First-principles data

Compound; Symmetry; Case; Functional; Remark; Result
C16H10F6N2O2Pd; P-1; -; r2SCAN+rVV10; -; "energy above hull 297 meV/atom; cohesive energy 5.11 eV/atom; density 2.14 g/cm³"
Tl2InAt3; Immm; -; r2SCAN shifted to the HSE06 gap + SOC; -; "refractive index at long wavelengths 3.05; electronic permittivity 9.32; refractive index at 589 nm 3.79; birefringence at long wavelengths 0.010; birefringence at 589 nm 0.212; onset of direct absorption at 1 per μm 1.16 eV"
cesium scandium indium oxide (Cs2ScInO4); P2/m; -; r2SCAN meta-GGA; doubtful; hole mass (harmonic mean over directions) 1.067 m_e
lanthanum iron carbide (LaFeC2); Cc; -; r2SCAN meta-GGA; metallic, and in good metals electrons carry most of the heat; "bulk over shear modulus 1.65; longitudinal sound speed 6.17 km/s; transverse sound speed 3.57 km/s; mean sound speed 3.96 km/s; Debye temperature 490 K; minimum lattice thermal conductivity 1.3 W/(m K)"
Ba4SrTe5; R-3m; -; r2SCAN + SOC; -; "undoped conductivity over relaxation time (a, 900 K) 0.00024 ×10¹⁸ per Ω m s; undoped conductivity over relaxation time (c, 900 K) 0.00018 ×10¹⁸ per Ω m s"
barium palladium zinc phosphide (Ba2Pd7ZnP3); I-4m2; -; r2SCAN meta-GGA; -; "shear modulus 32.6 GPa; Young's modulus 88.1 GPa; Poisson ratio 0.35; density 8.10 g/cm³; hydrostatic bulk modulus 99.1 GPa; universal anisotropy index 1.4"
gadolinium boride (Gd2B5); P21/c; -; r2SCAN meta-GGA; -; elastic constant (C46) -6.9 GPa
cubic perovskite cesium tin chloride; -; electron transport; r2SCAN + SOC; The undoped crystal's own electrons and holes change the coefficient by 10 μV/K or more up to 10¹⁸ per cm³ at 900 K, and the second set's often at heavier doping and lower temperature too. Those values hang on the gap, and on giving electrons and holes the same relaxation time. r2SCAN usually makes a gap too narrow. HSE06 gives these bands a gap of 0.81 eV; "highest power factor over relaxation time (with a coefficient of at least 100 microvolt per K, 300 K) 1.5 ×10¹⁰ W/(m K² s); highest power factor over relaxation time (with a coefficient of at least 100 microvolt per K, 600 K) 8.2 ×10¹⁰ W/(m K² s)"
Sr2CaSn5; Cmcm; -; r2SCAN meta-GGA; metallic, and in good metals electrons carry most of the heat; "bulk over shear modulus 1.81; longitudinal sound speed 3.42 km/s; transverse sound speed 1.93 km/s; mean sound speed 2.14 km/s; Debye temperature 204 K; minimum lattice thermal conductivity 0.41 W/(m K)"
Zr2AuAl intermetallic; P4/mmm; -; r2SCAN meta-GGA; -; "unscreened plasma energy of free electrons 4.67 eV; least unscreened plasma energy over polarisations 3.47 eV; lowest plasmon 14.73 eV; plasmonic quality −ε1/ε2 at 633 nm 0.07; sunlight absorbed by an opaque piece 41 %; daylight through a 10 nm film 26 %"
Ba6Te5Se; C2/m; -; r2SCAN+rVV10; -; "rms displacement at 298 K (Se, a) 0.118 Å; rms displacement at 298 K (Se, b) 0.118 Å; rms displacement at 298 K (Se, c) 0.118 Å"
Ba4Al5; P63/mmc; (10-11) surface, ending in Ba over Al (out of 3 Al), Ba, Al, Al, Ba, 2 Al (out of 3 Al) and Ba; r2SCAN meta-GGA; -; tensile surface stress averaged over directions 1.0 N/m
cesium potassium chromium chloride (Cs2KCr2Cl7); I4/mmm; -; r2SCAN+U+rVV10; -; volume 27.4 Å³ per atom
Ba3Mg; P4/mmm; -; r2SCAN meta-GGA; -; "magnetisation 0.006 T; spin polarisation at Fermi level -22 %"
NbP (001) [I41md] covered by YH2 (111) [Fm-3m], fit 3; -; -; r2SCAN+rVV10; -; shortest distance across 1.93 Å
rubidium potassium zinc fluoride (Rb2KZn2F7); I4/mmm; -; r2SCAN meta-GGA; -; hole mass (in the ab plane) 1.4 m_e
cadmium mercury zinc selenide (Cd2Hg2ZnSe5); R3m; -; HSE06 hybrid DFT; -; volume 28.0 Å³ per atom
PmTiSbO6; P-31c; -; r2SCAN meta-GGA; -; distance to the next valence band 0.00 eV
RhAuSn2 intermetallic; P-3m1; -; r2SCAN meta-GGA; -; bulk modulus 119 GPa
MgTiZn2 intermetallic; P4/mmm; -; r2SCAN meta-GGA; metallic, and in good metals electrons carry most of the heat; "bulk over shear modulus 1.61; longitudinal sound speed 5.40 km/s; transverse sound speed 3.15 km/s; mean sound speed 3.49 km/s; Debye temperature 411 K; minimum lattice thermal conductivity 1.0 W/(m K)"
LuMn2 intermetallic; Cmcm; -; r2SCAN meta-GGA; -; "states at the Fermi level per eV per atom of its element (Lu 5d) 0.76; states at the Fermi level per eV per atom of its element (Lu 4f) 0.004; states at the Fermi level per eV per atom of its element (Mn 3d) 0.48"
P63/mmc MoSe2(0001) on Cmcm BaPdS2(010); -; -; r2SCAN+rVV10 with HSE06 band edges; -; "valence offset (film less substrate) -0.384 eV; conduction offset (film less substrate) -0.185 eV"
NbRhPtCu; I-4m2; -; rMS-RPBEl; -; formation energy -0.54 eV per atom
MgHfPd6; P4/mmm; -; r2SCAN meta-GGA; -; "plasma frequency 4.88 eV; rms Fermi velocity 4.65 ×10⁵ m/s; resistivity times mean free path 11.5 ×10⁻¹⁶ Ω m²; lowest plasma frequency 4.33 eV; highest plasma frequency 5.13 eV; resistivity times mean free path along best axis 10.9 ×10⁻¹⁶ Ω m²"